Ta3Nb3As3Sb2P (C2), -2.25% biaxial strain in the (001) plane by r²SCAN+SOC => energy relative to the unstrained structure 23.25 meV atom⁻¹, half-trace of the in-plane stress tensor (compression negative) -9.424 GPa
Br1 Cd1 Cl2 Rb1 (P4/mmm), uniaxial strain ∥ [001]: +2%, transverse dimensions constant by CHGNet 0.3.0 (machine-learned potential) => energy relative to the unstrained structure 1.313 meV atom⁻¹, applied uniaxial stress (σ > 0 for tension) 0.636 GPa
Ga1 In1 S1 Se1 (R3m), (0001) plane strained biaxially by +0.8% by CHGNet 0.3.0+D3(BJ) (machine-learned potential) => energy relative to the unstrained structure 0.490 meV atom⁻¹, half-trace of the in-plane stress tensor (compression negative) 0.401 GPa
indium monosulfide (Pnnm), (100) plane strained biaxially by +1% by r2SCAN meta-GGA => energy relative to the unstrained structure 0.941 meV atom⁻¹, half-trace of the in-plane stress tensor (compression negative) 0.587 GPa